First-principles data

r²SCAN gives LaCoNi2Ga4 (space group R-3m) an elastic constant (C11) of 209 GPa, an elastic constant (C12) of 76.5 GPa, an elastic constant (C13) of 63.5 GPa, an elastic constant (C33) of 159 GPa, an elastic constant (C44) of 59.2 GPa and an elastic constant (C14) of -34.2 GPa.
r²SCAN gives Zr6PtBi (space group Pm-3) an elastic constant (C11) of 226 GPa, an elastic constant (C12) of 65.0 GPa and an elastic constant (C44) of 45.2 GPa.
r²SCAN predicts that Sc2CuAu (space group Fm-3m) has an elastic constant (C11) of 149 GPa, an elastic constant (C12) of 87.0 GPa and an elastic constant (C44) of 55.0 GPa.
r²SCAN gives ThCr2Si2-type BaCo2As2 an elastic constant (C11) of 142 GPa, an elastic constant (C12) of 17.3 GPa, an elastic constant (C13) of 54.5 GPa, an elastic constant (C33) of 100 GPa, an elastic constant (C44) of 44.7 GPa and an elastic constant (C66) of 49.2 GPa.
r²SCAN gives KAlMo2O8 (potassium aluminum molybdate) (space group P-3m1) an elastic constant (C11) of 139 GPa, an elastic constant (C12) of 58.4 GPa, an elastic constant (C13) of 13.9 GPa, an elastic constant (C33) of 40.2 GPa, an elastic constant (C44) of 24.2 GPa and an elastic constant (C14) of 0.8 GPa.
r2SCAN+U gives CaMo3(BO3)4 (space group C2) an elastic constant (C11) of 193 GPa, an elastic constant (C12) of 171 GPa, an elastic constant (C13) of 127 GPa, an elastic constant (C22) of 324 GPa, an elastic constant (C23) of 90.7 GPa and an elastic constant (C33) of 276 GPa.
r²SCAN predicts that Sc3Hf2TaN6 (space group C2/m) has an elastic constant (C44) of 191 GPa, an elastic constant (C55) of 190 GPa, an elastic constant (C66) of 182 GPa, an elastic constant (C15) of -22.5 GPa, an elastic constant (C25) of 22.7 GPa and an elastic constant (C35) of 1.6 GPa.
r²SCAN predicts that Cd4BeS5 (space group I-4) has an elastic constant (C16) of 9.2 GPa.
r²SCAN predicts that TiNiRhCu (space group F-43m) has an elastic constant (C11) of 202 GPa, an elastic constant (C12) of 204 GPa and an elastic constant (C44) of 99.8 GPa.
r²SCAN predicts that MgCu2Au2 (space group C2/m) has an elastic constant (C11) of 186 GPa, an elastic constant (C12) of 102 GPa, an elastic constant (C13) of 97.3 GPa, an elastic constant (C22) of 153 GPa, an elastic constant (C23) of 118 GPa and an elastic constant (C33) of 163 GPa.
r²SCAN predicts that MgPd3Au2 (space group Cmmm) has an elastic constant (C44) of 76.6 GPa, an elastic constant (C55) of 78.2 GPa and an elastic constant (C66) of 54.6 GPa.
r²SCAN predicts that WMo2Al (space group Ama2) has an elastic constant (C11) of 475 GPa, an elastic constant (C12) of 133 GPa, an elastic constant (C13) of 133 GPa, an elastic constant (C22) of 416 GPa, an elastic constant (C23) of 187 GPa and an elastic constant (C33) of 417 GPa.
r2SCAN+U predicts that Na2Mn3O7 (space group P-1) has an elastic constant (C24) of 9.6 GPa, an elastic constant (C25) of 0.0 GPa, an elastic constant (C26) of 53.4 GPa, an elastic constant (C34) of 8.0 GPa, an elastic constant (C35) of -9.2 GPa and an elastic constant (C36) of 19.2 GPa.
r²SCAN gives BiScO3 (bismuth scandate) (space group Pnma) an elastic constant (C44) of 84.5 GPa, an elastic constant (C55) of 68.5 GPa and an elastic constant (C66) of 87.0 GPa.
r2SCAN+rVV10 predicts that C12H15NO4 (space group P-1) has an elastic constant (C45) of -0.4 GPa, an elastic constant (C46) of -0.9 GPa and an elastic constant (C56) of 0.5 GPa.
r²SCAN predicts that AgMg(SeO3)2 (space group C2/m) has an elastic constant (C46) of 11.8 GPa.